Q: What does PET-OMat-S (machine-learned potential) give for InSb (P42/mnm)?
A: The unit-cell volume (Z = 4) is 309.4 Å³ and the volume per atom is 38.68 Å³.

Q: What does r²SCAN give for NiRu₃Si₈ (Pm3̄m)?
A: The unit-cell volume (Z = 1) is 172.3 Å³.

Q: What does rVV10 give for BaN2 (I4/mmm)?
A: The unit-cell volume (Z = 2) is 111.8 Å³.

Task: estimate the r²SCAN result for B2 IrAl (Pm-3m).
Answer: unit-cell volume 26.80 Å³ and number of formula units Z 1

Q: What does r²SCAN give for Sc₂Mg₄Ga₃ (Amm2)?
A: The unit-cell volume is 359.1 Å³ and the number of formula units Z is 2.

Task: estimate the SevenNet-l3i5+D3(BJ) (machine-learned potential) result for TaNb₂P₃ (Imm2).
Answer: unit-cell volume 372.8 Å³ and number of formula units Z 4

Q: What does r²SCAN give for Co₂Cu₃ (C2/m)?
A: The unit-cell volume is 111.8 Å³ and the number of formula units Z is 2.

Task: estimate the r²SCAN result for Ti₂TaBi (P4/mmm).
Answer: unit-cell volume 75.36 Å³ and number of atoms in the cell 4